Computed values

* GaTe/BiI₃ vdW heterojunction: r²SCAN+rVV10 interlayer binding energy 10.00 meV/Å², separation between the two sheets 3.84 Å, interface dipole energy -0.002 eV
* La2SiO2 (I4/mmm): GGA-PBEsol ΔHf -2.32 eV per atom
* triclinic K₆Be₈O₁₁ (P1̄): r²SCAN distance between the nearest beryllium and oxygen atoms 1.54 Å, distance between the nearest potassium and oxygen atoms 2.53 Å
* Mg3Ag5Sn (P63/mcm): r²SCAN lightness (L*) 90, CIELAB a* 0.00, b* value 1, C* 1